Computed values

formula; symmetry; case; method; result
Ge2AsTe6; C2/c; -; r²SCAN+rVV10; volume per atom 28.4 Å3/atom
HgCdO2; No. 58; -; r²SCAN+rVV10; "D_calc 9.75 g/cm^3; signed distance to the hull of all other phases (positive above) 67 meV per atom; E_coh 2.77 eV atom⁻¹"
Ba2Mg3AgGe4; No. 115; -; r2SCAN meta-GGA; "plasma frequency ω_p 3.97 eV; RMS Fermi velocity 5.99 ×10⁵ m/s; ρλ 20.3 ×10⁻¹⁶ Ω m²; ħω_p,min 2.26 eV; maximum plasma frequency 4.60 eV; ρλ product along the best axis 15.6 ×10⁻¹⁶ Ω m²"
Ba3ZnNb2O9; P-3m1; (10-10) surface, ending in half a plane of BaZnO over 2 O, from the bulk band edges; HSE06 hybrid DFT; surface ionization energy 5.92 eV